| formula | symmetry | system | theory | result |
|---|---|---|---|---|
| ordered SnS0.5Se0.5 | - | 2D form | PBEsol | lowest zone-center optical phonon frequency (negative if imaginary) 45.91 cm⁻¹ |
| delafossite AlCuO2 | R-3m | - | SevenNet-l3i5 (machine-learned potential) | Voigt–Reuss–Hill shear modulus 72.28 GPa; Hill Young's modulus EH 190.2 GPa; elastic constant C11 276.6 GPa; elastic constant C12 79.30 GPa; elastic constant C13 95.03 GPa; elastic constant C33 518.9 GPa |